Simulation summary

calcium oxide (CaO3) (Aea2, orthorhombic), temp. 300 K
functional: DFT (r2SCAN)
v_median of heat-carrying phonons: 3.1 km/s

TlBS2 (R-3m, rhombohedral), temp. 600 K
functional: DFT (r2SCAN)
median velocity of phonons carrying heat along the worst-conducting direction: 1.3 km/s
median relaxation time of heat-carrying phonons along the lowest-κ direction: 4.5 ps

CsSbO2 (C2/c, monoclinic), temp. 300 K
functional: DFT (r2SCAN)
median velocity of phonons carrying heat along the worst-conducting direction: 0.95 km/s
median relaxation time of heat-carrying phonons along the lowest-κ direction: 5.0 ps

rubidium palladium oxide (RbPd2O3) (R-3m, rhombohedral), temp. 600 K
functional: DFT (r2SCAN)
median group speed of heat-carrying modes in the direction of best heat conduction: 1.9 km/s
τ_median of heat carriers along the axis of largest κ: 3.2 ps

YWN3 (Cmcm), at 300 K
functional: DFT (r2SCAN)
median group speed of heat-carrying modes in the direction of best heat conduction: 2.7 km/s
τ_median of heat carriers along the axis of largest κ: 15 ps

Pd-Sn compound PdSn4 (Ccce, orthorhombic), temp. 300 K
functional: DFT (r2SCAN)
median group speed of heat-carrying modes in the direction of best heat conduction: 1.3 km/s
τ_median of heat carriers along the axis of largest κ: 15 ps

FeB2O4 (P-1, triclinic), temp. 600 K
functional: r2SCAN+U
median velocity of phonons carrying heat along the worst-conducting direction: 2.6 km/s
median relaxation time of heat-carrying phonons along the lowest-κ direction: 3.1 ps

InSbSe (Cm, monoclinic), temp. 300 K
functional: r2SCAN+rVV10
median group speed of heat-carrying modes in the direction of best heat conduction: 1.3 km/s
τ_median of heat carriers along the axis of largest κ: 21 ps

BaAgB9O15 (R3c), at 300 K
functional: DFT (r2SCAN)
v_median of heat-carrying phonons: 2.8 km/s

niobium palladium selenide (Nb2Pd3Se8) (Pbam, orthorhombic), temp. 300 K
functional: DFT (r2SCAN)
median velocity of phonons carrying heat along the worst-conducting direction: 1.2 km/s
median relaxation time of heat-carrying phonons along the lowest-κ direction: 75 ps

ordered Bi2Te2.5S0.5 (Cm, monoclinic), temp. 300 K
functional: r2SCAN+rVV10
median velocity of phonons carrying heat along the worst-conducting direction: 0.85 km/s
median relaxation time of heat-carrying phonons along the lowest-κ direction: 44 ps

GeSiSe3 (C2/m), at 300 K
functional: r2SCAN+rVV10
median group speed of heat-carrying modes in the direction of best heat conduction: 2.3 km/s
τ_median of heat carriers along the axis of largest κ: 8.3 ps

CaAl2S4 (Fddd), at 300 K
functional: DFT (r2SCAN)
median velocity of phonons carrying heat along the worst-conducting direction: 2.4 km/s
median relaxation time of heat-carrying phonons along the lowest-κ direction: 7.1 ps

rubidium indium sulfide (RbInS2) (I4/mcm, tetragonal), temp. 300 K
functional: r2SCAN+rVV10
median velocity of phonons carrying heat along the worst-conducting direction: 1.4 km/s
median relaxation time of heat-carrying phonons along the lowest-κ direction: 14 ps

rubidium thallium magnesium fluoride (RbTlMgF4) (I4mm, tetragonal), temp. 300 K
functional: DFT (r2SCAN)
median velocity of phonons carrying heat along the worst-conducting direction: 1.2 km/s
median relaxation time of heat-carrying phonons along the lowest-κ direction: 11 ps

defect wurtzite C2HN3, temp. 600 K
functional: DFT (r2SCAN)
v_median of heat-carrying phonons: 8.4 km/s